[G₀W₀@r2SCAN] ZrTi2 (P6/mmm): G0W0 electron lifetime at 2 eV = 3.3 fs, electron IMFP at 2 eV (G0W0) = 0.9 nm, electron IMFP at 5 eV (G0W0) = 0.3 nm, inelastic lifetime τ of 2 eV holes in the G0W0 approximation = 2.8 fs, inelastic scattering length of holes at 2 eV in the G0W0 approximation = 0.8 nm
[G₀W₀@r2SCAN] intermetallic Au₂Cd₃ (P3̄m1, #164), start: r²SCAN: G0W0 electron lifetime at 2 eV = 15.8 fs, electron IMFP at 2 eV (G0W0) = 18.0 nm, inelastic lifetime τ of 2 eV holes in the G0W0 approximation = 9.6 fs, inelastic scattering length of holes at 2 eV in the G0W0 approximation = 9.6 nm, electron IMFP at 5 eV (G0W0) = 4.4 nm
[G₀W₀@r2SCAN] scandium nitride (Sc₂N) (R3̄m, #166): G0W0 electron lifetime at 2 eV = 2.6 fs, electron IMFP at 2 eV (G0W0) = 0.9 nm, electron IMFP at 5 eV (G0W0) = 0.2 nm, inelastic lifetime τ of 2 eV holes in the G0W0 approximation = 1.9 fs, inelastic scattering length of holes at 2 eV in the G0W0 approximation = 0.66 nm